First-principles data

r²SCAN+U predicts that Na3Li3Cr2F12 (Ia-3d) has a unit cell volume (160 atoms) of 1835 Å³. DFT (r2SCAN) gives tetragonal Zn₂SnS₄ (I4̄2m) a volume of the conventional unit cell of 315.6 Å³, a number of formula units Z of 2 and a volume per atom of 22.54 Å³. PET-OMAD-S+D3(BJ) (machine-learned potential) gives rhombohedral AsPSeTe₂ (R3m) a volume of the conventional unit cell (hexagonal axes) of 344.7 Å³ and a number of atoms in the cell of 15. DFT (r2SCAN) gives CsCu2Br3 (Cmcm) a unit cell volume (24 atoms) of 704.9 Å³. DFT (r2SCAN) gives orthorhombic Pt₆GeSi₂ (Cmcm) a unit-cell volume (36 atoms) of 570.9 Å³. DFT (r2SCAN) gives monoclinic Na₂Li₄Br₃Cl₃ (Cm) a cell volume (24 atoms) of 604.6 Å³ and a volume per atom of 25.19 Å³. PBE0 predicts that rhombohedral NaOH (R3m) has a unit cell volume (hexagonal axes) of 105.3 Å³ and a number of atoms in the cell of 9. r²SCAN+rVV10 predicts that monoclinic Sr₂PaN₃ (C2/m) has a unit cell volume (24 atoms) of 413.0 Å³.